| crystal | space group | method | result |
|---|---|---|---|
| sodium yttrium oxide NaYO₂ | C2/c | r2SCAN | density-of-states mass of conduction electrons 1.7 m0; electron effective density of states (Nc) at room temperature 5.6e+19 per cm³; energy separation to the next conduction band 0.00 eV; effective mass of holes 4.3 m0; effective hole mass for density of states calculations 7.0 m0; effective density of states in the valence band at room temperature 4.6e+20 per cm³ |
| barium tin sulfide Ba₄SnS₅ | I4 | r2SCAN+rVV10 | density-of-states mass of conduction electrons 0.60 m0; electron effective density of states (Nc) at room temperature 1.2e+19 per cm³; energy separation to the next conduction band 0.40 eV; effective mass of holes 1.3 m0; effective hole mass for density of states calculations 6.4 m0; effective density of states in the valence band at room temperature 4.1e+20 per cm³ |
| lithium thallium silver bromide Li₂TlAg₃Br₆ | C2/m | r2SCAN+rVV10 | density-of-states mass of conduction electrons 1.1 m0; electron effective density of states (Nc) at room temperature 2.7e+19 per cm³; energy separation to the next conduction band 0.54 eV; effective mass of holes 0.65 m0; effective hole mass for density of states calculations 2.0 m0; effective density of states in the valence band at room temperature 7.1e+19 per cm³ |
| cesium zinc phosphide Cs₄ZnP₂ | R3̄m | r2SCAN+rVV10 | density-of-states mass of conduction electrons 0.33 m0; electron effective density of states (Nc) at room temperature 4.7e+18 per cm³; energy separation to the next conduction band 0.91 eV; effective mass of holes 1.5 m0; effective hole mass for density of states calculations 2.8 m0; effective density of states in the valence band at room temperature 1.2e+20 per cm³ |
| ordered Cs₀.₅K₀.₅Po | P6̄m2 | r2SCAN+rVV10 | density-of-states mass of conduction electrons 0.51 m0; electron effective density of states (Nc) at room temperature 9.1e+18 per cm³; energy separation to the next conduction band 2.53 eV; effective mass of holes 1.5 m0; effective hole mass for density of states calculations 2.9 m0; effective density of states in the valence band at room temperature 1.2e+20 per cm³ |
| CsRhF4 | P-1 | r2SCAN | density-of-states mass of conduction electrons 15 m0; electron effective density of states (Nc) at room temperature 1.5e+21 per cm³; energy separation to the next conduction band 0.01 eV; effective mass of holes 27 m0; effective hole mass for density of states calculations 23 m0; effective density of states in the valence band at room temperature 2.7e+21 per cm³ |
| Al4As2O9 | Pbam | r2SCAN | density-of-states mass of conduction electrons 0.87 m0; electron effective density of states (Nc) at room temperature 2e+19 per cm³; energy separation to the next conduction band 0.55 eV; effective mass of holes 4.2 m0; effective hole mass for density of states calculations 7.9 m0; effective density of states in the valence band at room temperature 5.5e+20 per cm³ |
| Na2AgTiF8 | Cmmm | r2SCAN | density-of-states mass of conduction electrons 16 m0; electron effective density of states (Nc) at room temperature 1.7e+21 per cm³; energy separation to the next conduction band of the same spin 2.23 eV; effective mass of holes 18 m0; effective hole mass for density of states calculations 16 m0; effective density of states in the valence band at room temperature 1.6e+21 per cm³ |
| rubidium thallium scandium bromide Rb₂TlScBr₆ | R3̄ | r2SCAN+rVV10 | density-of-states mass of conduction electrons 3.3 m0; electron effective density of states (Nc) at room temperature 1.5e+20 per cm³; energy separation to the next conduction band 0.07 eV; effective mass of holes 2.6 m0; effective hole mass for density of states calculations 7.1 m0; effective density of states in the valence band at room temperature 4.7e+20 per cm³ |
| cesium copper plutonium telluride CsCuPuTe₃ | Cmcm | r2SCAN+rVV10 | density-of-states mass of conduction electrons 10 m0; electron effective density of states (Nc) at room temperature 8e+20 per cm³; energy separation to the next conduction band of the same spin 0.00 eV; effective mass of holes 1.9 m0; effective hole mass for density of states calculations 4.1 m0; effective density of states in the valence band at room temperature 2e+20 per cm³ |
| ZnH4C4O4 | C2 | r2SCAN | density-of-states mass of conduction electrons 8.0 m0; electron effective density of states (Nc) at room temperature 5.7e+20 per cm³; energy separation to the next conduction band 0.30 eV; effective mass of holes 5.1 m0; effective hole mass for density of states calculations 5.2 m0; effective density of states in the valence band at room temperature 2.9e+20 per cm³ |
| Ba2YWO6 | R-3m | r2SCAN+U | density-of-states mass of conduction electrons 1.5 m0; electron effective density of states (Nc) at room temperature 4.8e+19 per cm³; energy separation to the next conduction band of the same spin 0.00 eV; effective mass of holes 3.2 m0; effective hole mass for density of states calculations 5.8 m0; effective density of states in the valence band at room temperature 3.5e+20 per cm³ |
| LiY3GeS7 | P63 | r2SCAN | density-of-states mass of conduction electrons 1.5 m0; electron effective density of states (Nc) at room temperature 4.4e+19 per cm³; energy separation to the next conduction band 0.35 eV; effective mass of holes 1.9 m0; effective hole mass for density of states calculations 2.7 m0; effective density of states in the valence band at room temperature 1.1e+20 per cm³ |
| C₁₂H₂F₈N₂S₄ | P2₁/c | r2SCAN+rVV10 | density-of-states mass of conduction electrons 8.4 m0; electron effective density of states (Nc) at room temperature 6.1e+20 per cm³; energy separation to the next conduction band 0.00 eV; effective mass of holes 7.4 m0; effective hole mass for density of states calculations 7.9 m0; effective density of states in the valence band at room temperature 5.6e+20 per cm³ |
| C₁₂H₁₄N₂O₂S | P2₁ | r2SCAN+rVV10 | density-of-states mass of conduction electrons 3.1 m0; electron effective density of states (Nc) at room temperature 1.4e+20 per cm³; energy separation to the next conduction band 0.32 eV; effective mass of holes 13 m0; effective hole mass for density of states calculations 14 m0; effective density of states in the valence band at room temperature 1.3e+21 per cm³ |
| Tl4La3CeS8 | R-3m | r2SCAN+rVV10 | density-of-states mass of conduction electrons 5.3 m0; electron effective density of states (Nc) at room temperature 3e+20 per cm³; energy separation to the next conduction band of the same spin 0.01 eV; energy distance to the bottom of the conduction band of opposite spin 0.31 eV; effective hole mass for density of states calculations 16 m0; effective density of states in the valence band at room temperature 1.5e+21 per cm³ |
| Cd₂PAt | I4̄2d | r2SCAN+rVV10 | density-of-states mass of conduction electrons 0.10 m0; electron effective density of states (Nc) at room temperature 8.3e+17 per cm³; energy separation to the next conduction band 1.27 eV; effective mass of holes 0.64 m0; effective hole mass for density of states calculations 1.4 m0; effective density of states in the valence band at room temperature 4.3e+19 per cm³ |